formula & symmetry & case & theory & remark & result & expt. \\
\hline
Mn2 O7 Os2 & I4$_1$22 & - & r2SCAN+U & - & density 7.92 g/cm^3; energy above the convex hull of competing phases 59 meV/atom & - \\
carbon ditelluride & Cmce & - & HSE06+D3 & - & density 3.955 g/cm^3; average distance from each atom to its closest neighbor 1.899 Å; a 7.365 Å; lattice parameter b 6.453 Å; c-axis lattice parameter 9.443 Å; mean first-shell distance ⟨R⟩ for the Te site 1.899 Å & - \\
Ti2I5Br & Amm2 & - & r2SCAN+U+rVV10 & - & density 4.67 g/cm^3; formation energy with SOC -0.978 eV atom⁻¹ & - \\
amorphous Si$_{0.55}$K$_{0.3}$P$_{0.15}$O$_{1.63}$ & - & - & r2SCAN+rVV10 & a learned potential made the glass & density 2.35 g/cm^3 & - \\
Ga2AlIn5N8 & P1 & - & DFT (r2SCAN) & - & density 6.457 g/cm^3; average distance from each atom to its closest neighbor 1.993 Å; a 5.486 Å; lattice parameter b 5.869 Å; c-axis lattice parameter 6.809 Å; average bond length from Al to its 4 closest atoms 1.915 Å & - \\
O4 Os1 Rb4 & C2/m & - & DFT (r2SCAN) & - & density 5.104 g/cm^3; average distance from each atom to its closest neighbor 2.312 Å; a 9.744 Å; lattice parameter b 6.499 Å; c-axis lattice parameter 6.401 Å; β (conventional cell) 106.9 ° & - \\
TiO & Fm-3m & no spin & DFT (r2SCAN) & - & density 5.50 g/cm^3; cohesion energy 6.25 eV atom⁻¹; DOS(E$_F$) 0.604 per eV per atom & TiO (NaCl type, Fm-3m): density = 4.93 g/cm³ (vacancies on both sublattices); TiO (cubic, Fm-3m): cohesive energy = 6.4335 eV per atom (0 K) \\
Cu3Si & I4/mmm & - & DFT (r2SCAN) & - & density 7.832 g/cm^3; average distance from each atom to its closest neighbor 2.536 Å; a 3.604 Å; c-axis lattice parameter 7.139 Å; average Si-site bond length (12 nearest neighbors) 2.541 Å & - \\